With r2SCAN+rVV10, we obtain for SrY2S4 in Fd-3m an electron density of states mass of 0.90 m_e, an effective density of conduction states at 300 K of 2.1e+19 per cm³, a distance to the next conduction band of 0.00 eV, a hole mass of 1.6 m_e, a hole density of states mass of 7.3 m_e and an effective density of valence states at 300 K of 5e+20 per cm³.
Calculations on C8H14MgN4O8 in P2_1/c with r2SCAN+rVV10 yield an electron density of states mass of 20 m_e, an effective density of conduction states at 300 K of 2.3e+21 per cm³, a distance to the next conduction band of 0.00 eV, a hole mass of 27 m_e, a hole density of states mass of 18 m_e and an effective density of valence states at 300 K of 2e+21 per cm³.
With r2SCAN, we obtain for TlBaClF4 in C2/m an electron density of states mass of 1.0 m_e, an effective density of conduction states at 300 K of 2.6e+19 per cm³, a distance to the next conduction band of 0.65 eV, a hole mass of 33 m_e, a hole density of states mass of 16 m_e and an effective density of valence states at 300 K of 1.7e+21 per cm³.
With r2SCAN, we obtain for BaSO4 in Pnma an electron density of states mass of 0.50 m_e, an effective density of conduction states at 300 K of 8.8e+18 per cm³, a distance to the next conduction band of 0.27 eV, a hole mass of 9.3 m_e, a hole density of states mass of 12 m_e and an effective density of valence states at 300 K of 1.1e+21 per cm³.
Calculations on Tl2YAcS4 in P2/m with r2SCAN+rVV10 yield an electron density of states mass of 1.9 m_e, an effective density of conduction states at 300 K of 6.7e+19 per cm³, a distance to the next conduction band of 0.03 eV, a hole mass of 0.40 m_e, a hole density of states mass of 0.42 m_e and an effective density of valence states at 300 K of 6.9e+18 per cm³.
With r2SCAN+rVV10, we obtain for TlBiCdCl6 in P-31c an electron density of states mass of 3.7 m_e, an effective density of conduction states at 300 K of 1.8e+20 per cm³, a distance to the next conduction band of 0.00 eV, a hole mass of 1.4 m_e, a hole density of states mass of 1.3 m_e and an effective density of valence states at 300 K of 3.7e+19 per cm³.
With r2SCAN+rVV10, we obtain for Cs2AlBSe4 in C2 an electron density of states mass of 1.7 m_e, an effective density of conduction states at 300 K of 5.7e+19 per cm³, a distance to the next conduction band of 0.58 eV, a hole mass of 1.7 m_e, a hole density of states mass of 3.3 m_e and an effective density of valence states at 300 K of 1.5e+20 per cm³.
With r2SCAN+U, we obtain for BaCo2(PO4)2 in R-3 an electron density of states mass of 4.2 m_e, an effective density of conduction states at 300 K of 2.1e+20 per cm³, a distance to the next conduction band of its spin of 0.36 eV, a distance to the conduction bottom of the other spin of 1.77 eV, a hole mass of 7.4 m_e and a hole density of states mass of 9.1 m_e.
With r2SCAN+rVV10, we obtain for TlAg3ZrTe4 in P-43m an electron density of states mass of 1.8 m_e, an effective density of conduction states at 300 K of 6e+19 per cm³, a distance to the next conduction band of 0.41 eV, a hole mass of 0.71 m_e, a hole density of states mass of 2.1 m_e and an effective density of valence states at 300 K of 7.7e+19 per cm³.
With r2SCAN+rVV10, we obtain for Rb2SrSn2S4 in C2/m an electron density of states mass of 0.88 m_e, an effective density of conduction states at 300 K of 2.1e+19 per cm³, a distance to the next conduction band of 0.82 eV, a hole mass of 0.67 m_e, a hole density of states mass of 3.3 m_e and an effective density of valence states at 300 K of 1.5e+20 per cm³.
With r2SCAN, we obtain for VHO in F-43m an electron density of states mass of 4.8 m_e, an effective density of conduction states at 300 K of 2.7e+20 per cm³, a distance to the next conduction band of its spin of 0.00 eV, a distance to the conduction bottom of the other spin of 0.05 eV, a hole mass of 0.95 m_e and a hole density of states mass of 1.9 m_e.
Calculations on CsV3O8 in P2_1/m with r2SCAN yield an electron density of states mass of 4.6 m_e, an effective density of conduction states at 300 K of 2.5e+20 per cm³, a distance to the next conduction band of 0.33 eV, a hole mass of 9.1 m_e, a hole density of states mass of 9.2 m_e and an effective density of valence states at 300 K of 7e+20 per cm³.
Calculations on LiZn2InTe4 in I-42m with r2SCAN+rVV10 yield an electron density of states mass of 0.17 m_e, an effective density of conduction states at 300 K of 1.8e+18 per cm³, a distance to the next conduction band of 0.61 eV, a hole mass of 0.60 m_e, a hole density of states mass of 1.7 m_e and an effective density of valence states at 300 K of 5.6e+19 per cm³.
With r2SCAN, we obtain for Ca2Cu(Te2O4F2)(TeO3)2 in P-1 an electron density of states mass of 13 m_e, an effective density of conduction states at 300 K of 1.2e+21 per cm³, a distance to the next conduction band of its spin of 1.49 eV, a hole mass of 35 m_e, a hole density of states mass of 12 m_e and an effective density of valence states at 300 K of 1e+21 per cm³.
Calculations on Ba3CeTh2P6 in C2/m with r2SCAN+rVV10 yield an electron density of states mass of 1.8 m_e, an effective density of conduction states at 300 K of 6.1e+19 per cm³, a distance to the next conduction band of 0.04 eV, a hole mass of 0.85 m_e, a hole density of states mass of 1.7 m_e and an effective density of valence states at 300 K of 5.5e+19 per cm³.
With r2SCAN, we obtain for CsIn5S8 in C2/m an electron density of states mass of 0.21 m_e, an effective density of conduction states at 300 K of 2.4e+18 per cm³, a distance to the next conduction band of 0.75 eV, a hole mass of 1.4 m_e, a hole density of states mass of 3.2 m_e and an effective density of valence states at 300 K of 1.5e+20 per cm³.
With r2SCAN, we obtain for olivine-type Cd2GeO4 in Pnma an electron density of states mass of 0.26 m_e, an effective density of conduction states at 300 K of 3.4e+18 per cm³, a distance to the next conduction band of 1.79 eV, a hole mass of 2.4 m_e, a hole density of states mass of 4.4 m_e and an effective density of valence states at 300 K of 2.3e+20 per cm³.
With r2SCAN+rVV10, we obtain for C13H6O4S5 in Cm an electron density of states mass of 5.2 m_e, an effective density of conduction states at 300 K of 3e+20 per cm³, a distance to the next conduction band of 0.07 eV, a hole mass of 4.4 m_e, a hole density of states mass of 7.4 m_e and an effective density of valence states at 300 K of 5e+20 per cm³.
With r2SCAN+rVV10, we obtain for C6H6CoN8O4 in C2/c an electron density of states mass of 11 m_e, an effective density of conduction states at 300 K of 8.7e+20 per cm³, a distance to the next conduction band of its spin of 0.00 eV, a distance to the conduction bottom of the other spin of 1.07 eV, a hole mass of 20 m_e and a hole density of states mass of 15 m_e.
With r2SCAN+rVV10, we obtain for C4N4Te in P2_12_12_1 an electron density of states mass of 3.8 m_e, an effective density of conduction states at 300 K of 1.9e+20 per cm³, a distance to the next conduction band of 0.00 eV, a hole mass of 3.0 m_e, a hole density of states mass of 4.2 m_e and an effective density of valence states at 300 K of 2.2e+20 per cm³.
Calculations on Fe3(P2O7)2 in P1 with r2SCAN+U yield an electron density of states mass of 17 m_e, an effective density of conduction states at 300 K of 1.8e+21 per cm³, a distance to the next conduction band of its spin of 0.03 eV, a distance to the conduction bottom of the other spin of 0.07 eV, a hole mass of 39 m_e and a hole density of states mass of 17 m_e.
With r2SCAN+rVV10, we obtain for Rb2CuVS4 in Fddd an electron density of states mass of 5.0 m_e, an effective density of conduction states at 300 K of 2.8e+20 per cm³, a distance to the next conduction band of 0.00 eV, a hole mass of 2.2 m_e, a hole density of states mass of 6.1 m_e and an effective density of valence states at 300 K of 3.8e+20 per cm³.
Calculations on PdHfF6 in P-31c with r2SCAN yield an electron density of states mass of 38 m_e, an effective density of conduction states at 300 K of 5.9e+21 per cm³, a distance to the next conduction band of its spin of 0.00 eV, a hole mass of 29 m_e, a hole density of states mass of 19 m_e and an effective density of valence states at 300 K of 2.1e+21 per cm³.
With r2SCAN+rVV10, we obtain for Ca2Ag3USe6 in C2/m an electron density of states mass of 4.1 m_e, an effective density of conduction states at 300 K of 2.1e+20 per cm³, a distance to the next conduction band of its spin of 0.04 eV, a hole mass of 1.4 m_e, a hole density of states mass of 4.3 m_e and an effective density of valence states at 300 K of 2.2e+20 per cm³.
With r2SCAN+rVV10, we obtain for C13H14O3S2 in P2_1 an electron density of states mass of 6.8 m_e, an effective density of conduction states at 300 K of 4.5e+20 per cm³, a distance to the next conduction band of 0.00 eV, a hole mass of 12 m_e, a hole density of states mass of 7.3 m_e and an effective density of valence states at 300 K of 5e+20 per cm³.
Calculations on Fr4US5 in I4 with r2SCAN+rVV10 yield an electron density of states mass of 28 m_e, an effective density of conduction states at 300 K of 3.8e+21 per cm³, a distance to the next conduction band of 0.14 eV, a hole mass of 8.8 m_e, a hole density of states mass of 8.0 m_e and an effective density of valence states at 300 K of 5.7e+20 per cm³.
Calculations on H2Te2S4 in P1 with r2SCAN+rVV10 yield an electron density of states mass of 1.6 m_e, an effective density of conduction states at 300 K of 5.2e+19 per cm³, a distance to the next conduction band of 0.62 eV, a hole mass of 1.3 m_e, a hole density of states mass of 2.5 m_e and an effective density of valence states at 300 K of 1e+20 per cm³.
Calculations on C14H12F3NO4 in P-1 with r2SCAN+rVV10 yield an electron density of states mass of 9.1 m_e, an effective density of conduction states at 300 K of 6.9e+20 per cm³, a distance to the next conduction band of 0.08 eV, a hole mass of 16 m_e, a hole density of states mass of 7.7 m_e and an effective density of valence states at 300 K of 5.4e+20 per cm³.
Calculations on InRhPuO6 in P-31c with r2SCAN yield an electron density of states mass of 31 m_e, an effective density of conduction states at 300 K of 4.3e+21 per cm³, a distance to the next conduction band of its spin of 0.00 eV, a hole mass of 5.9 m_e, a hole density of states mass of 6.1 m_e and an effective density of valence states at 300 K of 3.7e+20 per cm³.
With r2SCAN+rVV10, we obtain for Fr2LiLuCl6 in Fm-3m an electron density of states mass of 3.4 m_e, an effective density of conduction states at 300 K of 1.6e+20 per cm³, a distance to the next conduction band of 0.00 eV, a hole mass of 2.4 m_e, a hole density of states mass of 9.2 m_e and an effective density of valence states at 300 K of 7e+20 per cm³.
With r2SCAN+rVV10, we obtain for phosphammite ((NH4)2HPO4) an electron density of states mass of 0.51 m_e, an effective density of conduction states at 300 K of 9.1e+18 per cm³, a distance to the next conduction band of 1.47 eV, a hole mass of 25 m_e, a hole density of states mass of 19 m_e and an effective density of valence states at 300 K of 2.1e+21 per cm³.
With r2SCAN+U+rVV10, we obtain for NH4VO(PO4)·H2O in P2_1 an electron density of states mass of 14 m_e, an effective density of conduction states at 300 K of 1.3e+21 per cm³, a distance to the next conduction band of its spin of 0.00 eV, a distance to the conduction bottom of the other spin of 0.73 eV, a hole mass of 32 m_e and a hole density of states mass of 16 m_e.